Calculated properties

compound; symmetry; functional; largest thickness-shear coupling k² [%]; largest effective transverse piezoelectric coefficient of a clamped film [C/m2]; largest piezoelectric energy harvesting (PEH) figure of merit [GPa]
copper chromium disulfide (CuCrS₂); No. 160; r²SCAN and PBEsol+U; 0.3; 0.22; 0.3
BaSrMgSbAs; No. 36; r²SCAN+rVV10 and r²SCAN; 8.2; 0.55; 2.2
Ti₃Pt₄Bi₂Sb₂; No. 121; DFT (r2SCAN); 1.2; 0.42; 0.8
scandium niobate (ScNbO₄); No. 30; DFT (r2SCAN); 24.3; 2.17; 18.8
GaGeMoO6; P42nm; r²SCAN+U and HSE06; 0.2; 0.30; 0.39
Sr₅Ca₃Si₄; No. 6; DFT (r2SCAN); 0.5; 0.17; 0.13
Cd₂OS; No. 122; DFT (r2SCAN); 11.6; 0.70; 4.8
Ag₂CdSiTe₃Se; No. 8; r²SCAN+rVV10 and r²SCAN; 1.2; 0.20; 0.4
Ba₂MgAsP; No. 36; r²SCAN+rVV10 and r²SCAN; 6.6; 0.60; 2.6
zinc-blende AlAs; F-43m; DFT (r2SCAN); 0.1; 0.07; 0.1
MgGa₂SnO₆; No. 146; DFT (r2SCAN); 5.7; 0.58; 3.2
wurtzite ZnSe; P63mc; DFT (r2SCAN); 0.1; 0.06; 0
GaPO₃Se; No. 1; DFT (r2SCAN); 6.5; 0.38; 2.5